Computed values

DFT-r2SCAN gives LaMgNiGe<sub>2</sub> (lanthanum magnesium nickel germanide) (space group #129) an ε′(633 nm) of 4.3 and an ε<sub>2</sub> at 633 nm of 20.
r2SCAN+U and HSE06 predicts that MgV<sub>5</sub>O<sub>12</sub> (magnesium vanadium oxide) (space group #1) has a highest thickness-shear piezoelectric coupling K² of 1.5 %, a maximum effective transverse piezoelectric coefficient e<sub>31</sub>,f of 0.32 C m⁻² and an energy harvesting figure of merit in the optimum orientation of 0.98 GPa.
DFT-PBEsol predicts that Mg<sub>2</sub>Ge<sub>2</sub>PAs<sub>3</sub> (space group #5) (remark: doubtful) has an average high-frequency dielectric constant of 11.53 and a static refractive index n(0) averaged over directions of 3.396.
vdW-DF-C09 predicts that Sr<sub>2</sub>Fe<sub>4</sub>GeP<sub>3</sub> (space group #38) has a calculated band gap E<sub>g</sub> of 0.0 eV.
DFT-r2SCAN gives the Ta-Au compound TaAu<sub>8</sub> (space group #139) an ε<sub>2</sub> at 3 eV excluding the intraband (Drude) term of 9.3 and an ε<sub>2</sub> at 5 eV excluding the intraband (Drude) term of 6.8.
DFT-r2SCAN predicts that the Hf-Rh-Pd compound Hf<sub>5</sub>Rh<sub>6</sub>Pd (space group #71) has a reflectance dip wavelength of 440 nm and a dip reflectance of 43 %.
r2SCAN+rVV10 gives BiIrTe (bismuth iridium telluride) (space group #14) a resistivity × MFP, worst axis of 117 ×10⁻¹⁶ Ω m².
PET-OMat-S+D3(BJ) (machine-learned potential) gives PbZnSeTe (space group #156) a shear modulus (VRH average) of 11.63 GPa, a Young's modulus E in the Hill approximation of 30.57 GPa, a C11 of 64.64 GPa, a C12 of 28.39 GPa, a C13 of 14.63 GPa and a C33 of 28.87 GPa.
r2SCAN+rVV10 gives a (111) slab of double perovskite Ba<sub>2</sub>CaTeO<sub>6</sub> a γ<sub>surf</sub> of 1.4 J/m2.
rev-vdW-DF2 gives RbFeMo<sub>2</sub>O<sub>8</sub> (rubidium iron molybdenum oxide) (space group #164) a formation energy of -2.0 eV atom⁻¹.
r2SCAN+U shifted to the HSE06 gap predicts that 6H-perovskite Ba<sub>3</sub>NiRu<sub>2</sub>O<sub>9</sub> has a calculated absorption onset relative to the band gap of 0.08 eV, a photon energy at which the direct absorption coefficient reaches 10 μm⁻¹ of 2.87 eV, a 589 nm absorption coefficient due to k-conserving transitions of 0.00 per μm and a theoretical maximum power conversion efficiency of a 0.5 μm thick solar cell from direct absorption of 9.2 %.
DFT-r2SCAN gives Sc2TiGe (space group Cmcm) a formation energy of -0.5 eV atom⁻¹.
DFT-r2SCAN gives TlNpGeO<sub>5</sub> (space group #15) an energy above the convex hull of 62 meV atom⁻¹, an E<sub>coh</sub> of 5.31 eV atom⁻¹, a crystal density of 7.59 g/cc and a SOC-corrected formation energy of -2.244 eV atom⁻¹.
DFT-HSE06 predicts that Ag<sub>2</sub>ZnGeTeS<sub>3</sub> (space group #8) has a calculated band gap E<sub>g</sub> of 1.1 eV.
DFT-HSE06 predicts that Th<sub>3</sub>NH<sub>5</sub> (space group #15) has a calculated band gap E<sub>g</sub> of 0.0 eV.
DFT-PBEsol predicts that Al<sub>3</sub>B<sub>4</sub>N<sub>6</sub>As (space group #160) (biaxially strained by +0.8% in the (0001) plane) has an electronic DOS in a window of about ±0.4 eV centered on the Fermi energy of 0.060 states/eV per atom, an energy relative to the unstrained structure of 1.710 meV atom⁻¹ and an avg. in-plane stress (+ = tension) of 3.782 GPa.
r2SCAN+rVV10 predicts that InGeSe (space group #166) has a bulk modulus divided by modulus of rigidity of 1.70, a longitudinal speed of sound of 3.39 km/s, a transverse acoustic velocity of 1.95 km/s, a mean sound velocity v<sub>m</sub> of 2.16 km/s, a Debye temperature T<sub>D</sub> of 214 K and a minimum lattice thermal conductivity of 0.45 W m⁻¹ K⁻¹.
DFT-r2SCAN predicts that the V-Mn-Ir-Zn compound VMnIrZn (space group #216) has a V-3d N(E<sub>F</sub>) per eV per V atom of 0.92, a Mn-3d N(E<sub>F</sub>) per eV per Mn atom of 0.76, an Ir-5d N(E<sub>F</sub>) per eV per Ir atom of 0.52 and a Zn-3d N(E<sub>F</sub>) per eV per Zn atom of 0.017.
Boltzmann equation in PET-MAD, on a structure that the potential relaxed and DFT didn't predicts that BeGa2SnP4 (space group I-4) (temperature: 300) has an isotropic average of the lattice thermal conductivity κ<sub>l</sub> at 300 K from MLP-based BTE calculations of 32.20 W m⁻¹ K⁻¹, a largest eigenvalue of the κ<sub>l</sub> tensor at 300 K (MLIP + BTE) of 34.29 W m⁻¹ K⁻¹, a lattice thermal conductivity along the least conductive direction at 300 K (BTE, machine-learned potential) of 28.03 W m⁻¹ K⁻¹, a lattice thermal conductivity anisotropy ratio κ<sub>max</sub>/κ<sub>min</sub> at 300 K (BTE, machine-learned potential) of 1.22, a mean phonon thermal conductivity κ<sub>ph</sub> at 300 K for isotopically pure material (Boltzmann transport, machine-learned force field) of 34.35 W m⁻¹ K⁻¹ and an average phonon broadening relative to mode frequency at 300 K from the BTE with a machine-learning force field of 0.42 %.
r2SCAN with HSE06 band edges gives Mo2C on AlN(10-10) (remark: this method failed its lab check) an n-type Schottky barrier height of 2.71 eV and a p-type Schottky barrier height of 2.90 eV.
MACE-MPA-0 (machine-learned potential) predicts that MgRh<sub>2</sub>B<sub>2</sub> (magnesium rhodium boride) (space group #139) has a formation energy of -0.4 eV atom⁻¹.
DFT-HSE06 predicts that Cu2GaBS4 (space group I-4) has a calculated band gap E<sub>g</sub> of 3.1 eV.
r2SCAN+U predicts that RbNpSn<sub>2</sub>Br<sub>8</sub> (rubidium neptunium tin bromide) (space group #10) has a Sn 5s-band center vs. VBM (occupied states) of -5.45 eV, an occupation n_5p per Sn atom of 1.4, an occupation n_4p per Br atom of 5.4 and a Br 4p-band center vs. VBM (occupied states) of -2.45 eV.
DFT-PBEsol predicts that CsAlTe<sub>2</sub> (cesium aluminum telluride) (space group #15) has a calculated band gap E<sub>g</sub> of 2.0 eV.